DFT results

Q: What does r²SCAN give for ZrVSi (zirconium vanadium silicide) (P4/nmm, #129)?
A: The heat capacity at 50 K and constant volume is 8.1 J/(mol K), the heat capacity at 100 K and constant volume is 30.6 J/(mol K), the heat capacity at 200 K and constant volume is 56.4 J/(mol K), the heat capacity at 298 K and constant volume is 65.4 J/(mol K), the heat capacity at 600 K and constant volume is 72.3 J/(mol K) and the heat capacity at 1000 K and constant volume is 73.8 J/(mol K).

Q: What does r2SCAN+rVV10 give for Ba2RuPtP (barium ruthenium platinum phosphide) (P4/nmm, #129)?
A: The energy above hull (E_hull) is 78 meV atom⁻¹, the cohesive energy (E_coh) is 5.01 eV atom⁻¹, the total DOS at the Fermi energy is 0.42 per eV per atom, the bare linear specific-heat coefficient γ_b is 4.90 mJ/(mol K²), the volumetric mass density is 7.37 g/cc and the SOC-corrected formation energy is -0.813 eV atom⁻¹.

Task: estimate the r²SCAN result for Nb2V2Mo3 intermetallic (C2/m, #12).
Answer: energy above hull (E_hull) 54 meV atom⁻¹, cohesive energy (E_coh) 5.65 eV atom⁻¹, total DOS at the Fermi energy 0.73 per eV per atom, bare linear specific-heat coefficient γ_b 12.11 mJ/(mol K²) and volumetric mass density 8.78 g/cc

Task: estimate the a learned potential, harmonic, on a structure that the potential relaxed and DFT didn't result for ordered Ba0.25Sr5.75ZrO8 (Cmmm, #65).
Answer: upper-to-lower edge frequency ratio of the lowest phonon band gap (machine-learning potential, 1 if no gap) 1.02, vibrational zero-point energy calculated with a machine learning force field 48.8 meV atom⁻¹ and S_vib (298 K, MLIP) 369 J/(mol K)

Q: What does PBEsol+DMFT give for NiAuSn4 intermetallic (P4/mmm, #123)?
A: The linear specific heat coefficient γ is 6.126 mJ/(mol K²).

Q: What does r²SCAN give for ScAl3 intermetallic (R-3m, #166)?
A: The energy above hull (E_hull) is 26 meV atom⁻¹, the cohesive energy (E_coh) is 4.16 eV atom⁻¹, the total DOS at the Fermi energy is 0.29 per eV per atom, the bare linear specific-heat coefficient γ_b is 2.76 mJ/(mol K²) and the volumetric mass density is 3.05 g/cc.
In the lab, ScAl3 (Pm-3m) shows a density of 3.032 g/cm³ (X-ray density).

Q: What does r²SCAN give for Pt9Cu2Zn (P4/mmm)?
A: The energy above hull (E_hull) is 0.0 meV atom⁻¹, the cohesive energy (E_coh) is 5.25 eV atom⁻¹, the total DOS at the Fermi energy is 0.75 per eV per atom, the bare linear specific-heat coefficient γ_b is 21.4 mJ/(mol K²), the volumetric mass density is 18.54 g/cc and the SOC-corrected formation energy is -0.200 eV atom⁻¹.

Q: What does r²SCAN give for Pd2Cu2AgAu2 (C2/m)?
A: The energy above hull (E_hull) is 37 meV atom⁻¹, the cohesive energy (E_coh) is 3.77 eV atom⁻¹, the total DOS at the Fermi energy is 0.28 per eV per atom, the bare linear specific-heat coefficient γ_b is 4.69 mJ/(mol K²), the volumetric mass density is 13.28 g/cc and the SOC-corrected formation energy is -0.101 eV atom⁻¹.